Computed values

formula & symmetry & functional & reflectance at a wavelength of 450 nm [%] & reflectance at a wavelength of 550 nm [%] & reflectance at a wavelength of 633 nm [%] & reflectance at a wavelength of 650 nm [%] \\
\hline
TiTaMo2 & #225 & r²SCAN & 51 & 50 & 52 & 53 \\